PET-OMat-S (machine-learned potential) run on Sc2CS in P-4m2 finished: conventional cell volume = 79.62 Å³, number of atoms in the cell = 4, volume per atom = 19.91 Å³
BLYP run on Pd2AgZn in P4/mmm finished: conventional cell volume = 65.90 Å³, number of formula units Z = 1